Calculated properties

Formula & Symmetry & Functional & Result \\
\hline
Ga2 Hf1 Mg2 Rh2 Zr1 & Fmm2 & r²SCAN & cell volume V 1110 Å³; number of formula units Z 8 \\
Cl1 S1 Sc1 & Pmmn & HSE06+D3 & unit cell volume (6 atoms) 142.3 Å³; volume per atom 23.72 Å³ \\
LiBS2 & I-42d & HSE06 & volume of the unit cell (Z = 4) 234.0 Å³ \\
S2 Se4 Sn3 & P$\bar{1}$ & PBE+D3(BJ) & unit cell volume 221.4 Å³; number of atoms in the cell 9 \\